DFT results

Calculations on SnPd6Sb [#123] with r2SCAN yield a crystallographic density D_x of 11.32 g/cm^3, a ΔE vs. competing phases of 31 meV atom⁻¹, a cohesive energy (E_coh) of 4.23 eV atom⁻¹ and a density of states at the Fermi level of 0.45 per eV per atom.
With r2SCAN+rVV10, we obtain for In2BaSe2S2 [#66] (absolute temperature 600 K) a third-order force as a percentage of the second-order force for classical thermal displacements of 28, a Γ_4ph as a percentage of Γ_total for heat-carrying phonons of 16 and a percentage contribution of tunneling to thermal conductivity of 9.